DFT results

Q: What does r²SCAN+rVV10 give for Cu(001)/rutile-type TiO2(100) (remark: this method failed a lab check: a work of adhesion's change between two substrates)?
A: The angle of contact is 123 °.